Calculated properties

- Y2Si2O7 (P21/m), N on O's site, site 2e at 0.99 0.25 0.34: r2SCAN with HSE06 band edges zero-phonon energy for electron capture at a centre of charge 0 4.99 eV, lattice reorganization energy λ (e⁻ capture, initial q = 0) 1.34 eV, mean phonon energy E$_{ph}$ for capture of an electron by the 0 charge state 77 meV, lower bound on the HR factor for electron capture at charge 0 17.5, peak emission energy E$_{em}$ for electron capture at charge 0 (if radiative) 3.65 eV
- Cd$_{2}$HgMgS$_{4}$ (I$\bar{4}$2m), point defect Cd$_\text{Mg}$: r2SCAN+rVV10 with HSE06 band edges zero-phonon energy for electron capture at a centre of charge +2 1.78 eV, classical activation energy for non-radiative electron capture by a centre of charge +2 0.03 eV
- alpha-platinum dioxide (P6$_{3}$mc), point defect V$_\text{O}$, Wyckoff position 2a (0, 0, 0.11): r2SCAN+rVV10 with HSE06 band edges ZPL energy for hole capture by the -1 charge state 2.29 eV, E$_{rel}$ (h⁺ capture at q = -1) 0.25 eV, mean phonon energy of the q → q + 1 hole-capture transition with q = -1 46 meV, lower limit of the Huang-Rhys parameter for hole capture at q = -1 5.4, classical hole capture barrier from the configuration coordinate diagram (initial charge -1) 4.24 eV, emission peak energy for radiative hole capture in charge state -1 2.05 eV
- La3YO6 (Ia-3), O vacancy: r2SCAN with HSE06 band edges (remark: further charges may be stable) ZPL energy for hole capture by the +1 charge state 2.84 eV, E$_{rel}$ (h⁺ capture at q = +1) 0.67 eV, mean phonon energy of the q → q + 1 hole-capture transition with q = +1 51 meV, lower limit of the Huang-Rhys parameter for hole capture at q = +1 13.2, classical hole capture barrier from the configuration coordinate diagram (initial charge +1) 1.74 eV, emission peak energy for radiative hole capture in charge state +1 2.16 eV
- β-magnesium pyrovanadate, point defect Vac$_\text{O}$, 2i site at (0.32, 0.26, 0.23): DD-RSH-CAM (remark: further charges may be stable) zero-phonon energy for electron capture at a centre of charge +2 3.78 eV, lattice reorganization energy λ (e⁻ capture, initial q = +2) 1.38 eV, mean phonon energy E$_{ph}$ for capture of an electron by the +2 charge state 104 meV, lower bound on the HR factor for electron capture at charge +2 13.3, classical activation energy for non-radiative electron capture by a centre of charge +2 1.04 eV, peak emission energy E$_{em}$ for electron capture at charge +2 (if radiative) 2.39 eV
- AsBaFMg (P4/nmm), point defect V$_\text{As}$: r2SCAN with HSE06 band edges (remark: further charges may be stable) zero-phonon energy for electron capture at a centre of charge +2 1.65 eV, lattice reorganization energy λ (e⁻ capture, initial q = +2) 0.45 eV, mean phonon energy E$_{ph}$ for capture of an electron by the +2 charge state 29 meV, lower bound on the HR factor for electron capture at charge +2 15.5, classical activation energy for non-radiative electron capture by a centre of charge +2 0.81 eV, peak emission energy E$_{em}$ for electron capture at charge +2 (if radiative) 1.20 eV
- AlSe$_{3}$Si (P$\bar{3}$1m), point defect P$_\text{Se}$: r2SCAN+rVV10 with HSE06 band edges zero-phonon energy for electron capture at a centre of charge 0 1.54 eV, lattice reorganization energy λ (e⁻ capture, initial q = 0) 0.53 eV, mean phonon energy E$_{ph}$ for capture of an electron by the 0 charge state 32 meV, lower bound on the HR factor for electron capture at charge 0 16.6, classical activation energy for non-radiative electron capture by a centre of charge 0 0.47 eV, peak emission energy E$_{em}$ for electron capture at charge 0 (if radiative) 1.01 eV
- B$_{6}$HfO$_{18}$Sr$_{7}$ (R$\bar{3}$), point defect Li$_\text{Sr}$, frac. coords [0.04, 0.46, 0.32], Wyckoff symbol 18f: r2SCAN with HSE06 band edges (remark: further charges may be stable) zero-phonon energy for electron capture at a centre of charge 0 4.37 eV, lattice reorganization energy λ (e⁻ capture, initial q = 0) 1.41 eV, mean phonon energy E$_{ph}$ for capture of an electron by the 0 charge state 82 meV, lower bound on the HR factor for electron capture at charge 0 17.1, classical activation energy for non-radiative electron capture by a centre of charge 0 1.55 eV, peak emission energy E$_{em}$ for electron capture at charge 0 (if radiative) 2.96 eV
- ordered Hf$_{0.25}$Ti$_{0.75}$O$_{2}$ (P$\bar{1}$), point defect N$_\text{O}$, 2i site at (0.04, 0.04, 0.38): r2SCAN with HSE06 band edges (remark: further charges may be stable) zero-phonon energy for electron capture at a centre of charge 0 2.92 eV, lattice reorganization energy λ (e⁻ capture, initial q = 0) 1.03 eV, mean phonon energy E$_{ph}$ for capture of an electron by the 0 charge state 60 meV, lower bound on the HR factor for electron capture at charge 0 17.2, classical activation energy for non-radiative electron capture by a centre of charge 0 0.88 eV, peak emission energy E$_{em}$ for electron capture at charge 0 (if radiative) 1.90 eV
- BaBiFMg (P4/nmm), point defect V$_\text{Bi}$: r2SCAN+rVV10 with HSE06 band edges ZPL energy for hole capture by the 0 charge state 1.14 eV, E$_{rel}$ (h⁺ capture at q = 0) 0.26 eV, mean phonon energy of the q → q + 1 hole-capture transition with q = 0 23 meV, lower limit of the Huang-Rhys parameter for hole capture at q = 0 11.2, classical hole capture barrier from the configuration coordinate diagram (initial charge 0) 0.75 eV, emission peak energy for radiative hole capture in charge state 0 0.88 eV
- BaAl(BO3)F2 (P-62c), K on Ba's site: r2SCAN with HSE06 band edges (remark: further charges may be stable) zero-phonon energy for electron capture at a centre of charge 0 6.57 eV, lattice reorganization energy λ (e⁻ capture, initial q = 0) 1.60 eV, mean phonon energy E$_{ph}$ for capture of an electron by the 0 charge state 91 meV, lower bound on the HR factor for electron capture at charge 0 17.6, classical activation energy for non-radiative electron capture by a centre of charge 0 3.86 eV, peak emission energy E$_{em}$ for electron capture at charge 0 (if radiative) 4.97 eV
- Mg$_{3}$N$_{4}$W (Pmn2$_{1}$), point defect Al$_\text{Mg}$, site 4b, x/a = 0.25, y/b = 0.33, z/c = 0.5: r2SCAN with HSE06 band edges (remark: further charges may be stable) ZPL energy for hole capture by the 0 charge state 3.74 eV, E$_{rel}$ (h⁺ capture at q = 0) 0.80 eV, mean phonon energy of the q → q + 1 hole-capture transition with q = 0 81 meV, lower limit of the Huang-Rhys parameter for hole capture at q = 0 9.9, classical hole capture barrier from the configuration coordinate diagram (initial charge 0) 2.70 eV, emission peak energy for radiative hole capture in charge state 0 2.94 eV
- BaHgSe$_{2}$ (Pmc2$_{1}$), point defect Ba$_\text{Hg}$, site 2b, x/a = 0.5, y/b = 0.14, z/c = 0.51: r2SCAN+rVV10 with HSE06 band edges zero-phonon energy for electron capture at a centre of charge +1 1.22 eV, lattice reorganization energy λ (e⁻ capture, initial q = +1) 0.58 eV, mean phonon energy E$_{ph}$ for capture of an electron by the +1 charge state 16 meV, lower bound on the HR factor for electron capture at charge +1 37.1, classical activation energy for non-radiative electron capture by a centre of charge +1 0.17 eV, peak emission energy E$_{em}$ for electron capture at charge +1 (if radiative) 0.63 eV
- O$_{8}$P$_{2}$W (C2/m), point defect V$_\text{O}$, crystallographic position 8j, x/a = 0.11, y/b = 0.26, z/c = 0.11: r2SCAN+rVV10 with HSE06 band edges (remark: further charges may be stable) ZPL energy for hole capture by the +1 charge state 2.25 eV, E$_{rel}$ (h⁺ capture at q = +1) 0.95 eV, mean phonon energy of the q → q + 1 hole-capture transition with q = +1 109 meV, classical hole capture barrier from the configuration coordinate diagram (initial charge +1) 0.45 eV, emission peak energy for radiative hole capture in charge state +1 1.30 eV, emission linewidth at 300 K for hole capture by the +1 charge state 0.77 eV
- ThNF (R-3m), N vacancy: r2SCAN with HSE06 band edges ZPL energy for hole capture by the +1 charge state 1.79 eV, E$_{rel}$ (h⁺ capture at q = +1) 0.56 eV, mean phonon energy of the q → q + 1 hole-capture transition with q = +1 50 meV, lower limit of the Huang-Rhys parameter for hole capture at q = +1 11.3, classical hole capture barrier from the configuration coordinate diagram (initial charge +1) 0.67 eV, emission peak energy for radiative hole capture in charge state +1 1.23 eV
- alpha-AlF3 (R-3c), interstitial H: r2SCAN with HSE06 band edges ZPL energy for hole capture by the 0 charge state 6.64 eV, E$_{rel}$ (h⁺ capture at q = 0) 4.81 eV, emission peak energy for radiative hole capture in charge state 0 1.83 eV, emission linewidth at 300 K for hole capture by the 0 charge state 1.23 eV
- Rb3Tl2I5 (C2/m), Te on I's site, site 2c at 0 0 0.5: r2SCAN+rVV10 with HSE06 band edges zero-phonon energy for electron capture at a centre of charge 0 2.23 eV, lattice reorganization energy λ (e⁻ capture, initial q = 0) 0.50 eV, mean phonon energy E$_{ph}$ for capture of an electron by the 0 charge state 9 meV, lower bound on the HR factor for electron capture at charge 0 59.1, classical activation energy for non-radiative electron capture by a centre of charge 0 1.48 eV, peak emission energy E$_{em}$ for electron capture at charge 0 (if radiative) 1.73 eV
- Al$_{6}$O$_{11}$Sr$_{2}$ (Pnnm), point defect V$_\text{Sr}$, Wyckoff position 4g (0.04, 0.15, 0): HSE (remark: further charges may be stable) zero-phonon energy for electron capture at a centre of charge -1 5.07 eV, lattice reorganization energy λ (e⁻ capture, initial q = -1) 1.62 eV, mean phonon energy E$_{ph}$ for capture of an electron by the -1 charge state 74 meV, lower bound on the HR factor for electron capture at charge -1 21.9, classical activation energy for non-radiative electron capture by a centre of charge -1 1.84 eV, peak emission energy E$_{em}$ for electron capture at charge -1 (if radiative) 3.45 eV
- Ba$_{2}$CaTe$_{3}$ (P$\bar{3}$m1), point defect N$_\text{Te}$, Wyckoff 2d, x = 1/3, y = 2/3, z = 0.86: r2SCAN+rVV10 with HSE06 band edges zero-phonon energy for electron capture at a centre of charge 0 1.15 eV, lattice reorganization energy λ (e⁻ capture, initial q = 0) 0.63 eV, mean phonon energy E$_{ph}$ for capture of an electron by the 0 charge state 18 meV, lower bound on the HR factor for electron capture at charge 0 35.3, classical activation energy for non-radiative electron capture by a centre of charge 0 0.10 eV, peak emission energy E$_{em}$ for electron capture at charge 0 (if radiative) 0.52 eV
- CF$_{2}$Sc$_{2}$ (P$\bar{3}$m1), point defect B$_\text{C}$: r2SCAN+rVV10 with HSE06 band edges ZPL energy for hole capture by the -1 charge state 1.09 eV, E$_{rel}$ (h⁺ capture at q = -1) 0.58 eV, mean phonon energy of the q → q + 1 hole-capture transition with q = -1 58 meV, lower limit of the Huang-Rhys parameter for hole capture at q = -1 10.0, classical hole capture barrier from the configuration coordinate diagram (initial charge -1) 0.11 eV, emission peak energy for radiative hole capture in charge state -1 0.51 eV
- K$_{2}$Zn(H$_{2}$P$_{2}$O$_{7}$)$_{2}$·2H$_{2}$O (P$\bar{1}$), point defect Li$_\text{Zn}$: r2SCAN with HSE06 band edges zero-phonon energy for electron capture at a centre of charge 0 4.91 eV, lattice reorganization energy λ (e⁻ capture, initial q = 0) 1.74 eV, mean phonon energy E$_{ph}$ for capture of an electron by the 0 charge state 110 meV, lower bound on the HR factor for electron capture at charge 0 15.9, classical activation energy for non-radiative electron capture by a centre of charge 0 1.43 eV, peak emission energy E$_{em}$ for electron capture at charge 0 (if radiative) 3.16 eV
- I$_{4}$Re$_{6}$Se$_{7}$ (R3c), point defect F$_\text{I}$, site 18b, x/a = 0.07, y/b = 0.4, z/c = 0.95: r2SCAN+rVV10 with HSE06 band edges ZPL energy for hole capture by the -1 charge state 2.17 eV, E$_{rel}$ (h⁺ capture at q = -1) 0.42 eV, mean phonon energy of the q → q + 1 hole-capture transition with q = -1 8 meV, lower limit of the Huang-Rhys parameter for hole capture at q = -1 49.8, classical hole capture barrier from the configuration coordinate diagram (initial charge -1) 1.80 eV, emission peak energy for radiative hole capture in charge state -1 1.74 eV
- CuPt-ordered InGaP2 (R3m), O on P's site, site 3a at 0 0 0.62: r2SCAN with HSE06 band edges ZPL energy for hole capture by the 0 charge state 1.17 eV, E$_{rel}$ (h⁺ capture at q = 0) 0.26 eV, mean phonon energy of the q → q + 1 hole-capture transition with q = 0 29 meV, lower limit of the Huang-Rhys parameter for hole capture at q = 0 9.2, classical hole capture barrier from the configuration coordinate diagram (initial charge 0) 0.78 eV, emission peak energy for radiative hole capture in charge state 0 0.90 eV
- BaAl2Te4 (P4/nbm), Te vacancy: r2SCAN+rVV10 with HSE06 band edges (remark: further charges may be stable) zero-phonon energy for electron capture at a centre of charge +2 1.34 eV, lattice reorganization energy λ (e⁻ capture, initial q = +2) 0.93 eV, mean phonon energy E$_{ph}$ for capture of an electron by the +2 charge state 7 meV, lower bound on the HR factor for electron capture at charge +2 134.4, classical activation energy for non-radiative electron capture by a centre of charge +2 0.04 eV
- ferroelectric LiTaO3 (R3c), W on Ta's site: HSE ZPL energy for hole capture by the 0 charge state 4.04 eV, E$_{rel}$ (h⁺ capture at q = 0) 1.07 eV, mean phonon energy of the q → q + 1 hole-capture transition with q = 0 91 meV, lower limit of the Huang-Rhys parameter for hole capture at q = 0 11.8, classical hole capture barrier from the configuration coordinate diagram (initial charge 0) 2.07 eV, emission peak energy for radiative hole capture in charge state 0 2.98 eV
- Ga$_{2}$O$_{3}$ (gallium(III) oxide) (Pbcn), point defect O$_\text{i}$: r2SCAN with HSE06 band edges zero-phonon energy for electron capture at a centre of charge +1 3.05 eV, lattice reorganization energy λ (e⁻ capture, initial q = +1) 1.06 eV, mean phonon energy E$_{ph}$ for capture of an electron by the +1 charge state 74 meV, lower bound on the HR factor for electron capture at charge +1 14.4, classical activation energy for non-radiative electron capture by a centre of charge +1 0.94 eV, peak emission energy E$_{em}$ for electron capture at charge +1 (if radiative) 1.99 eV
- BeSe$_{4}$Zn$_{3}$ (I$\bar{4}$2m), point defect Zn$_\text{i}$: r2SCAN with HSE06 band edges ZPL energy for hole capture by the +1 charge state 2.01 eV, E$_{rel}$ (h⁺ capture at q = +1) 0.68 eV, emission peak energy for radiative hole capture in charge state +1 1.33 eV, emission linewidth at 300 K for hole capture by the +1 charge state 0.46 eV
- ZnInGaO$_{4}$ (indium gallium zinc oxide) (R3m), point defect F$_\text{i}$: r2SCAN with HSE06 band edges (remark: further charges may be stable) zero-phonon energy for electron capture at a centre of charge 0 1.97 eV, lattice reorganization energy λ (e⁻ capture, initial q = 0) 0.94 eV, mean phonon energy E$_{ph}$ for capture of an electron by the 0 charge state 53 meV, lower bound on the HR factor for electron capture at charge 0 17.7, classical activation energy for non-radiative electron capture by a centre of charge 0 0.28 eV, peak emission energy E$_{em}$ for electron capture at charge 0 (if radiative) 1.03 eV
- As$_{2}$BaGa$_{2}$ (P2$_{1}$/c), point defect V$_\text{Ga}$, crystallographic site 4e, x/a = 0.44, y/b = 0.01, z/c = 0.76: r2SCAN+rVV10 with HSE06 band edges ZPL energy for hole capture by the -3 charge state 1.03 eV, E$_{rel}$ (h⁺ capture at q = -3) 0.31 eV, mean phonon energy of the q → q + 1 hole-capture transition with q = -3 14 meV, lower limit of the Huang-Rhys parameter for hole capture at q = -3 21.8, classical hole capture barrier from the configuration coordinate diagram (initial charge -3) 0.41 eV, emission peak energy for radiative hole capture in charge state -3 0.72 eV
- Al$_{4}$CaS$_{7}$ (Pmn2$_{1}$), point defect Si$_\text{Al}$, site 4b, x/a = 0.12, y/b = 0.65, z/c = 0.22: r2SCAN with HSE06 band edges ZPL energy for hole capture by the -1 charge state 3.03 eV, E$_{rel}$ (h⁺ capture at q = -1) 1.02 eV, mean phonon energy of the q → q + 1 hole-capture transition with q = -1 35 meV, lower limit of the Huang-Rhys parameter for hole capture at q = -1 29.0, classical hole capture barrier from the configuration coordinate diagram (initial charge -1) 0.99 eV, emission peak energy for radiative hole capture in charge state -1 2.01 eV
- AlVO$_{4}$ (aluminium vanadate) (P$\bar{1}$), point defect Si$_\text{V}$, 2i site at (0.2, 0.1, 0.84): r2SCAN with HSE06 band edges (remark: further charges may be stable) zero-phonon energy for electron capture at a centre of charge 0 2.85 eV, lattice reorganization energy λ (e⁻ capture, initial q = 0) 1.09 eV, mean phonon energy E$_{ph}$ for capture of an electron by the 0 charge state 73 meV, lower bound on the HR factor for electron capture at charge 0 14.9, classical activation energy for non-radiative electron capture by a centre of charge 0 0.71 eV, peak emission energy E$_{em}$ for electron capture at charge 0 (if radiative) 1.76 eV
- Mg3TeSe2 (Cc), interstitial Mg: r2SCAN+rVV10 with HSE06 band edges (remark: further charges may be stable) ZPL energy for hole capture by the +1 charge state 2.70 eV, mean phonon energy of the q → q + 1 hole-capture transition with q = +1 27 meV